Calculated properties

## Bi2MnIrO8 (No. 65)
r²SCAN+U results
elastic constant C44: 37.4 GPa
elastic constant C55: 101 GPa
elastic constant C66: 26.5 GPa

## Dy2Mo3Si4 (No. 14)
DFT (r2SCAN) results
elastic constant C44: 105 GPa
elastic constant C55: 103 GPa
elastic constant C66: 124 GPa
elastic constant C15: -2.1 GPa
elastic constant C25: -10.8 GPa
elastic constant C35: 9.7 GPa

## K3WO(SH)S3 (No. 31)
r²SCAN+rVV10 results
elastic constant C44: 10.7 GPa
elastic constant C55: 13.5 GPa
elastic constant C66: 11.6 GPa

## Ni2CoV3(PO4)6 (No. 1)
r²SCAN+U results
elastic constant C11: 206 GPa
elastic constant C12: 109 GPa
elastic constant C13: 106 GPa
elastic constant C22: 223 GPa
elastic constant C23: 112 GPa
elastic constant C33: 235 GPa

## HfTiNbZn (No. 99)
DFT (r2SCAN) results
elastic constant C11: 126 GPa
elastic constant C12: 116 GPa
elastic constant C13: 92.1 GPa
elastic constant C33: 140 GPa
elastic constant C44: 56.9 GPa
elastic constant C66: 60.9 GPa

## Hf6Co7Al16 (No. 225)
DFT (r2SCAN) results
elastic constant C11: 247 GPa
elastic constant C12: 92.8 GPa
elastic constant C44: 116 GPa

## (ClO2)SbF6 (No. 13)
r²SCAN+rVV10 results
elastic constant C46: -2.4 GPa

## BaCo3O6 (No. 12)
r²SCAN+U results
elastic constant C44: 23.3 GPa
elastic constant C55: 31.1 GPa
elastic constant C66: 99.1 GPa
elastic constant C15: -12.3 GPa
elastic constant C25: 12.4 GPa
elastic constant C35: 2.5 GPa

## LVPF (LiV(PO4)F) (No. 2)
r²SCAN+U results
elastic constant C45: 7.5 GPa
elastic constant C46: 9.4 GPa
elastic constant C56: 9.9 GPa

## Cr4OF11 (No. 3)
r²SCAN+U and HSE06 results
elastic constant C11: 138 GPa
elastic constant C12: 61.2 GPa
elastic constant C13: -3.9 GPa
elastic constant C22: 101 GPa
elastic constant C23: -27.3 GPa
elastic constant C33: 202 GPa

## Ni13Ga9 (C2/m)
DFT (r2SCAN) results
elastic constant C11: 319 GPa
elastic constant C12: 102 GPa
elastic constant C13: 104 GPa
elastic constant C22: 286 GPa
elastic constant C23: 136 GPa
elastic constant C33: 288 GPa

## Ca2TaWO6 (No. 14)
r²SCAN+U results
elastic constant C44: 77.7 GPa
elastic constant C55: 64.0 GPa
elastic constant C66: 119 GPa
elastic constant C15: -6.0 GPa
elastic constant C25: -12.1 GPa
elastic constant C35: 26.1 GPa